Calculated properties

We ran r2SCAN (on a learned potential's structures, which DFT didn't relax again where its forces were small, with any size correction from that potential's own relaxations) on rhombohedral CN<sub>2</sub>Zn [#166] (ion: Cu, by: interstitial, directions: 1) (remark: here with no correction for the supercell's size) and found that its diffusion barrier of interstitial copper along the most favourable path is 0.615 eV.